HfZr<sub>3</sub>O (Pm-3m, #221) | DFT-r2SCAN | lowest ω<sub>opt</sub>(Γ) (< 0 if imaginary): 136.2 1/cm | mean coefficient of linear thermal expansion at T = 300 K: 6.718 10⁻⁶/K | overall Grueneisen parameter (T = 300 K): 1.344 | heat capacity C<sub>p</sub> at 300 K: 116.15 J/(mol K) | entropy S at T = 298.15 K: 159.40 J/(mol K)
Ga<sub>5</sub>P<sub>2</sub>As<sub>2</sub>Sb (I-4m2, #119) | DFT-r2SCAN | lowest ω<sub>opt</sub>(Γ) (< 0 if imaginary): 57.68 1/cm | mean coefficient of linear thermal expansion at T = 300 K: 5.319 10⁻⁶/K | overall Grueneisen parameter (T = 300 K): 0.705 | heat capacity C<sub>p</sub> at 300 K: 228.7 J/(mol K) | entropy S at T = 298.15 K: 314.2 J/(mol K)
Sc3Se (Cmcm) | DFT-PBEsol | lowest ω<sub>opt</sub>(Γ) (< 0 if imaginary): 106.5 1/cm | mean coefficient of linear thermal expansion at T = 300 K: 12.34 10⁻⁶/K | overall Grueneisen parameter (T = 300 K): 1.402 | heat capacity C<sub>p</sub> at 300 K: 97.96 J/(mol K) | entropy S at T = 298.15 K: 127.92 J/(mol K)
Ta<sub>3</sub>Pd (Pm-3n, #223) | DFT-r2SCAN | lowest ω<sub>opt</sub>(Γ) (< 0 if imaginary): 79.49 1/cm | mean coefficient of linear thermal expansion at T = 300 K: 6.120 10⁻⁶/K | overall Grueneisen parameter (T = 300 K): 1.705 | heat capacity C<sub>p</sub> at 300 K: 99.76 J/(mol K) | entropy S at T = 298.15 K: 157.40 J/(mol K)